| Compound | Space group | Case | Theory | Result |
|---|---|---|---|---|
| TaMn2 | P6_3/mmc | - | r2SCAN meta-GGA | one-dimensional r.m.s. amplitude of vibration of tantalum atoms at 298 K 0.059 Å; one-dimensional r.m.s. amplitude of vibration of manganese atoms at 298 K 0.063 Å |
| Rb2CdF2Cl2 | I4/mmm | at 6 GPa | DFT (PBEsol) | lowest Γ-point phonon frequency excluding acoustic modes (imaginary reported as negative) 58.70 1/cm; average electronic part of the relative permittivity 2.890; directionally averaged long-wavelength refractive index 1.700; extraordinary minus ordinary refractive index 0.069 |